Computed values

| formula | space group | theory | remark | mixing energy relative to AsSCl and AsSeCl in the P21/m structure [meV atom⁻¹] |
|---|---|---|---|---|
| As4Se3SCl4 | Cm | rSCAN | doubtful: it includes the strain energy of another functional's geometry | -3.478 |